Computed values

Within DFT (r2SCAN), GaHo$_{3}$S$_{6}$ (#36) is found to have a Ho 5d electron count per atom (filled states) of 1.8, a Ga 4s electron count per atom (filled states) of 0.9, an occupied Ga 4s band center relative to the valence band maximum of -7.65 eV, a Ga 4p electron count per atom (filled states) of 1.7, a S 3p electron count per atom (filled states) of 4.7 and an occupied S 3p band center relative to the valence band maximum of -2.08 eV.
Sn$_{4}$CuRh$_{2}$ (#166) was studied in DFT (r2SCAN), where its Sn 5p electron count per atom (filled states) equals 2.5 and its normalized first moment of the occupied Sn 5p projected density of states about E$_{F}$ equals -3.37 eV.
Within r2SCAN+U, Pu$_{3}$CeK$_{4}$O$_{12}$ (#12) is found to have a Pu 6d electron count per atom (filled states) of 1.6, an occupied Pu 6d band center relative to the valence band maximum of -3.29 eV, a Pu 5f electron count per atom (filled states) of 4.6, an occupied Pu 5f band center relative to the valence band maximum of -1.96 eV, an O 2p electron count per atom (filled states) of 4.7 and an occupied O 2p band center relative to the valence band maximum of -2.35 eV.
PaCs$_{2}$OI$_{5}$ (#107) was studied in r2SCAN+rVV10, where its Cs 5p electron count per atom (filled states) equals 6.0, its occupied Cs 5p band center relative to the valence band maximum equals -7.52 eV, its Pa 6d electron count per atom (filled states) equals 2.4, its occupied Pa 6d band center relative to the valence band maximum equals -3.14 eV, its Pa 5f electron count per atom (filled states) equals 1.7 and its occupied Pa 5f band center relative to the valence band maximum equals -1.68 eV.
AgPd$_{2}$Si$_{4}$ (#166) was studied in DFT (r2SCAN), where its Pd 4d electron count per atom (filled states) equals 9.2, its normalized first moment of the occupied Pd 4d projected density of states about E$_{F}$ equals -5.09 eV, its Ag 4d electron count per atom (filled states) equals 9.7, its normalized first moment of the occupied Ag 4d projected density of states about E$_{F}$ equals -5.15 eV, its Si 3p electron count per atom (filled states) equals 2.7 and its normalized first moment of the occupied Si 3p projected density of states about E$_{F}$ equals -3.98 eV.
Within DFT (r2SCAN), PtPdCo$_{2}$Ge$_{2}$ (#99) is found to have a Co 3d electron count per atom (filled states) of 7.9, a normalized first moment of the occupied Co 3d projected density of states about E$_{F}$ of -2.21 eV, a Pd 4d electron count per atom (filled states) of 9.3, a normalized first moment of the occupied Pd 4d projected density of states about E$_{F}$ of -3.58 eV, a Pt 5d electron count per atom (filled states) of 9.0 and a normalized first moment of the occupied Pt 5d projected density of states about E$_{F}$ of -3.79 eV.
Within DFT (r2SCAN), Bi$_{4}$Pd$_{15}$Fe (#123) is found to have a Bi 6p electron count per atom (filled states) of 3.0 and a normalized first moment of the occupied Bi 6p projected density of states about E$_{F}$ of -4.73 eV.
Within DFT (r2SCAN), AlPtTa$_{2}$ (#71) is found to have a Ta 5d electron count per atom (filled states) of 4.1, a normalized first moment of the occupied Ta 5d projected density of states about E$_{F}$ of -2.40 eV, a Pt 5d electron count per atom (filled states) of 8.8, a normalized first moment of the occupied Pt 5d projected density of states about E$_{F}$ of -4.21 eV, an Al 3p electron count per atom (filled states) of 2.3 and a normalized first moment of the occupied Al 3p projected density of states about E$_{F}$ of -3.66 eV.
Zn$_{3}$AuIr$_{2}$Y$_{3}$ (#189) was studied in DFT (r2SCAN), where its Y 4d electron count per atom (filled states) equals 2.3, its normalized first moment of the occupied Y 4d projected density of states about E$_{F}$ equals -2.73 eV, its Ir 5d electron count per atom (filled states) equals 8.3, its normalized first moment of the occupied Ir 5d projected density of states about E$_{F}$ equals -2.51 eV, its Au 5d electron count per atom (filled states) equals 9.7 and its normalized first moment of the occupied Au 5d projected density of states about E$_{F}$ equals -5.23 eV.
Within DFT (r2SCAN), Nb$_{15}$Ti (#221) is found to have a Ti 3d electron count per atom (filled states) of 2.7, a normalized first moment of the occupied Ti 3d projected density of states about E$_{F}$ of -1.17 eV, a Nb 4d electron count per atom (filled states) of 4.3 and a normalized first moment of the occupied Nb 4d projected density of states about E$_{F}$ of -1.64 eV.
Bi$_{3}$Rh$_{3}$Nb$_{2}$Mg (#9) was studied in DFT (r2SCAN), where its Bi 6p electron count per atom (filled states) equals 3.6 and its occupied Bi 6p band center relative to the valence band maximum equals -3.23 eV.
PdCsHCl$_{6}$ (#2) was studied in r2SCAN+rVV10, where its Cs 5p electron count per atom (filled states) equals 6.0, its occupied Cs 5p band center relative to the valence band maximum equals -6.01 eV, its Pd 4d electron count per atom (filled states) equals 8.2, its occupied Pd 4d band center relative to the valence band maximum equals -3.69 eV, its H 1s electron count per atom (filled states) equals 0.5 and its occupied H 1s band center relative to the valence band maximum equals -6.23 eV.